DFT results

We ran DFT-PBEsol on Cd3S2Te (space group P3m1, No. 156) and found that its softest optical mode frequency at q = 0 (negative if unstable) is 27.88 cm^-1, its directionally averaged lattice thermal conductivity κ_L at room temperature is 4.297 W m-1 K-1, its κ_L (⊥ c, 300 K) is 4.487 W m-1 K-1 and its mean phonon thermal conductivity κ_ph at room temperature, excluding phonon-isotope scattering is 4.374 W m-1 K-1. We ran r2SCAN+rVV10 with HSE06 band edges on the Tl self-interstitial in LiTlS (space group P4/nmm, No. 129) (remark: further charges may be stable) and found that its spectral width of the emission at room temperature (h⁺ capture, initial q = -1) is 0.28 eV. We ran DFT (r2SCAN) on Sc3AgC (space group R-3c) and found that its μ_0M_s is 0.077 T and its spin polarization at E_F is 0.0 %. When the Se 3d5/2 level in Zn4Se3S (space group P-43m, No. 215) is calculated with hybrid DFT (HSE06), the binding energy relative to the valence band maximum is 52.50 eV. When Ag4TeO5 (space group I4/m) is calculated with DFT (r2SCAN), the calculated band gap is 0.1 eV. We ran PBEsol+DMFT on lead iron tantalate(100) (space group I4/m, No. 87) (11.2 Å film) (remark: not the ground state) and found that its maximum long-time d-shell magnetic moment in the paramagnetic phase is 4.684 μB and its highest instantaneous on-site magnetic moment of the d electrons is 4.715 μB. We ran DFT (r2SCAN) on a neutral vacant Fe site in V3Fe (space group Pm-3n, No. 223) (Fe-rich) and found that its formation energy before geometry optimization is 3.50 eV and its ΔM_tot is 0.7 μB. We ran hybrid DFT (HSE06) on Li2TeF6 (space group P312, No. 149) and found that its calculated band gap is 4.7 eV. When MgCdSeS (space group Pmm2, No. 25) (-2.25% biaxial strain in the (001) plane) is calculated with DFT-PBEsol (remark: without LO-TO splitting), the highest-frequency Γ mode without LO–TO splitting is 275 cm^-1. We ran DFT (r2SCAN) on Pd6In2B (space group P4/mmm) and found that its Bader volume averaged over Pd sites is 16.7 Å³, its Bader volume averaged over In sites is 15.8 Å³ and its Bader volume averaged over B sites is 6.0 Å³. When Ti3PdAl2 (space group Cmmm, No. 65) is calculated with DFT (r2SCAN), the fractional change in magnetic moment per fractional change in volume is 1.07 and the K is 129 GPa. When AgAl3As2Te2 (space group P-4m2) (at 600 K) is calculated with r2SCAN+rVV10, the phononic part of the thermal conductivity for heat flow along the crystallographic a axis is 1.7 W m-1 K-1, the lattice thermal conductivity along the b axis is 1.7 W m-1 K-1 and the c-axis lattice thermal conductivity is 0.54 W m-1 K-1. We ran DFT (r2SCAN) on CsRb3Sc4S8 (space group R3m, No. 160) and found that its calculated band gap is 2.2 eV. When lutetium tungstate (space group C2/c, No. 15) is calculated with DFT (r2SCAN), the electric field gradient V_zz at Lu is 2.63 ×10²¹ V/m², the asymmetry parameter η of the Lu EFG tensor is 0.94, the magnitude of C_Q(Lu) is 222 MHz and the maximum lutetium nuclear quadrupole resonance (NQR) frequency is 42.9 MHz. We ran DFT (r2SCAN) on TaCoIr (space group P63/mmc, No. 194) and found that its imaginary part of the dielectric constant due to interband transitions at 3 eV is 25 and its imaginary part of the dielectric constant due to interband transitions at 5 eV is 13. We ran DFT (r2SCAN) on strontium disilicide (space group P-3m1, No. 164) and found that its incompressibility is 60 GPa. Experiment gives SrSi2 (SrSi2 type, P4332) a bulk modulus of 50.3 GPa. We ran DFT (r2SCAN) on calcium chromate(101) (space group I41/amd, No. 141) (top layer O, then Cr, O and 2 O) and found that its surface relaxation Δz of the outer O atoms (relative to the slab center, outward positive) is -0.08 Å. When SrMgCu2Zn2 (space group P-3m1, No. 164) is calculated with DFT (r2SCAN), the average volume per atom is 19 Å^3/atom. When Mn2VSe6 (space group C2/m, No. 12) (at 600 K) is calculated with r2SCAN+rVV10 (remark: metallic, and in good metals electrons carry most of the heat; the lattice part leaves out scattering by electrons, so may be too high), the phononic part of the thermal conductivity for heat flow along the crystallographic a axis is 1.6 W m-1 K-1, the lattice thermal conductivity along the b axis is 3.8 W m-1 K-1 and the c-axis lattice thermal conductivity is 1.4 W m-1 K-1. When Hg2HfCl5 (space group P-1) is calculated with r2SCAN+rVV10, the imaginary part of the dielectric constant due to interband transitions at 3 eV is 1.3 and the imaginary part of the dielectric constant due to interband transitions at 5 eV is 5.4. We ran r2SCAN+rVV10 with HSE06 band edges on P63/mmc Nb4AlC3 (0001) on R-3c Al2O3 (0001) (remark: this method failed a lab check: a barrier's change between two metals on one substrate) and found that its electron barrier height is 4.08 eV and its hole barrier height is 4.11 eV. We ran hybrid DFT (HSE06) on Rb3Mn2F7 (space group I4/mmm, No. 139) and found that its maximum absolute site-projected moment within Mn spheres is 4.25 μB. When solid hydrogen peroxide (HO) (space group P41212, No. 92) (at 6 GPa) is calculated with MACE-MPA-0+D3(BJ) (machine-learned potential) (remark: without LO-TO splitting), the highest-frequency Γ mode without LO–TO splitting is 3000 cm^-1. We ran B3PW91 on MgGeP2O8 (space group C2/m, No. 12) (+1% uniaxial strain along [001]) and found that its calculated smallest direct gap is 5.888 eV.